DFT results

Zn3H2I4 (space group No. 15); HSE06; formation enthalpy -0.46 eV/atom
ZnCO3 (space group No. 62); r2SCAN; formation enthalpy -1.52 eV/atom; vs experimental value: ZnCO3 (R-3c): formation enthalpy = -192.9 kcal/mol (298 K)